r²SCAN gives Tl₆TeO₁₂ (R3̄, #148) (temperature: 600 K) a cubic anharmonic force as a percentage of the harmonic force at classical thermal displacements of 23, a percentage share of four-phonon interactions in the scattering of heat-conducting phonons of 19 and a coherence contribution to lattice thermal conductivity in percent of 33.
r2SCAN+rVV10 predicts that In₂CaSe₄ (Cccm, #66) (temperature: 300 K) has a cubic anharmonic force as a percentage of the harmonic force at classical thermal displacements of 19, a percentage share of four-phonon interactions in the scattering of heat-conducting phonons of 9 and a coherence contribution to lattice thermal conductivity in percent of 12.